Computed values

compound & space group & case & functional & remark & result & experimental value \\
\hline
rhombohedral HfS2 & R-3m & sulfur-site phosphorus & DD-RSH-CAM & - & transition level above valence band (0/-1) 0.83 eV; transition level below conduction band (0/-1) 1.20 eV & - \\
Rb2Bi2S3F2 & C2/m & - & r2SCAN+rVV10 & - & energy above hull 0.0 meV/atom; cohesive energy 3.55 eV/atom; density 5.39 g/cm³; formation energy with spin-orbit coupling -1.490 eV/atom & - \\
CrFeB & Ima2 & - & r2SCAN + SOC & - & orbital moments (spins along b, Fe) 0.031 μB & - \\
inverse spinel Zn2SnO4 & Imma & - & DFT-r2SCAN & - & density 6.40 g/cm³; energy above competing phases 17 meV/atom; cohesive energy 4.19 eV/atom & Zn2SnO4 (spinel, Fd-3m): density 6.393 g/cm³ (X-ray density) \\
trigonal PaNpVO6 & P-31c & - & r2SCAN+U & - & quadrupole coupling size (O) 1.87 MHz; highest NQR line (O) 0.528 MHz & - \\
rhombohedral AuAgCl6 & R-3 & - & DFT-r2SCAN & - & lowest optical phonon at the zone centre (negative if imaginary) 71.88 cm⁻¹ & - \\
Mg6Au5Zn & Immm & - & DFT-r2SCAN & - & colour CIELAB (L*) 95; colour CIELAB (a*) 0.00; colour CIELAB (b*) 0.00; colour CIELAB (C*) 0.00 & - \\
a-(ZnO)0.52(SiO2)0.3(WO3)0.18 & - & - & r2SCAN+rVV10 & a learned potential made the glass; this method failed its lab check; its conductivities tend to be low & Allen-Feldman thermal conductivity (600 K) 0.656 W/(m K) & - \\
orthorhombic La6Ga2Al & Immm & - & DFT-r2SCAN & - & states at the Fermi level per eV per atom of its element (La 5d) 0.86; states at the Fermi level per eV per atom of its element (La 4f) 0.082; states at the Fermi level per eV per atom of its element (Ga 4s) 0.012; states at the Fermi level per eV per atom of its element (Ga 4p) 0.45; states at the Fermi level per eV per atom of its element (Al 3p) 0.39 & - \\
triclinic CaSc2VO6 & P1 & calculated at 300 K & r2SCAN+U & - & lattice thermal conductivity (a) 6.0 W/(m K); lattice thermal conductivity (b) 5.8 W/(m K); lattice thermal conductivity (c) 5.7 W/(m K) & - \\
orthorhombic La3Zn2In3 & Cmcm & - & DFT-r2SCAN & - & colour CIELAB (L*) 79; colour CIELAB (a*) -1; colour CIELAB (b*) 2; colour CIELAB (C*) 2 & - \\
triclinic In5Ge3 & P-1 & - & DFT-r2SCAN & - & energy of formation 0.02 eV/atom & - \\
tetragonal LaAg2Sn2 & P4/nmm & - & DFT-r2SCAN & - & electrons per atom (filled shells, Sn 5s) 1.5; band centre from the Fermi level (filled shells, Sn 5s) -7.48 eV; electrons per atom (filled shells, Sn 5p) 3.0; band centre from the Fermi level (filled shells, Sn 5p) -2.70 eV & - \\
trigonal TiPt2S2Se4 & P3m1 & - & HSEsol & - & calculated band gap 0.34 eV & - \\
Pb2UO2(PO4)2 & P-1 & - & r2SCAN shifted to the HSE06 gap & - & onset of direct absorption at 1 per μm 3.70 eV; calculated onset above band gap 0.10 eV; onset of direct absorption at 10 per μm 4.33 eV; direct absorption at 589 nm 0.00 per μm; efficiency of an ideal solar cell 0.5 μm thick by direct absorption 0.6 % & - \\
rock-salt CaO & Fm-3m & Li on Ca's site & r2SCAN with HSE06 band edges & further charges may be stable & unpaired electrons (charge 0) 1; unpaired electrons (charge -1) 0.00 & - \\
trigonal MgYAu2Hg2 & P-3m1 & - & PET-OMAD-S (machine-learned potential) & - & lowest optical phonon at the zone centre (negative if imaginary) 37.54 cm⁻¹ & - \\
monoclinic LiLa2SbO6 & P21/c & electron carriers & HSE06 + SOC & - & highest power factor over relaxation time (300 K) 3.6 ×10¹⁰ W/(m K² s); highest power factor over relaxation time (600 K) 9.1 ×10¹⁰ W/(m K² s); highest power factor over relaxation time (900 K) 14 ×10¹⁰ W/(m K² s) & - \\
orthorhombic MgGaSnS4 & Imma & - & DFT-r2SCAN & - & mean Bader basin volume (Mg) 5.7 Å³; mean Bader basin volume (Ga) 13.5 Å³; mean Bader basin volume (Sn) 16.9 Å³; mean Bader basin volume (S) 28.0 Å³ & - \\
FrLa(SeO4)2 & P-3 & - & DFT-r2SCAN & - & energy above hull 0.0 meV/atom; density 4.22 g/cm³; formation energy with spin-orbit coupling -1.672 eV/atom & - \\
Ca2ZrO4 & Pmc21 & (010) surface & DFT-r2SCAN & - & surface energy 1.14 J/m2 & - \\
K2Pd3US6 & Fmmm & - & PBEsol+U & - & electronic permittivity 7.05; ionic permittivity 10.5; refractive index 2.66; birefringence 0.694; reflectance below the gap 0.205; electronic polarisability 45.2 Å³ per formula unit & - \\
Ca4CuAgN2 & Amm2 & - & DFT-r2SCAN & - & shear modulus 32.9 GPa; Young's modulus 82.5 GPa; Poisson ratio 0.25; density 3.80 g/cm³; hydrostatic bulk modulus 54.7 GPa; universal anisotropy index 0.16 & - \\
Ag2ClF2 & Fddd & - & DFT-PBEsol & - & energy of formation -0.82 eV/atom & - \\